Calculations on cotunnite (PbCl2) (space group Pnma) with r²SCAN+rVV10 and r²SCAN yield a Fröhlich coupling constant α for holes of 7.44 and a mean LO phonon frequency ω$_{LO}$ of 23 meV.
With DFT-r2SCAN, we obtain for phenacite-type lithium tungstate a Fröhlich coupling constant α for holes of 7.54 and a mean LO phonon frequency ω$_{LO}$ of 77 meV.
Calculations on orthorhombic Tb$_{2}$TiO$_{5}$ with DFT-r2SCAN yield a Fröhlich coupling constant α for holes of 3.86, a hole-polaron binding energy E$_{b}$ of 293 meV and a mean LO phonon frequency ω$_{LO}$ of 73 meV.
Calculations on YInWO$_{6}$ (space group #102) with DFT-r2SCAN yield a Fröhlich coupling constant α for holes of 3.80, a hole-polaron binding energy E$_{b}$ of 300 meV, a polaron-renormalized hole effective mass of 5.8 m₀ and a mean LO phonon frequency ω$_{LO}$ of 75 meV.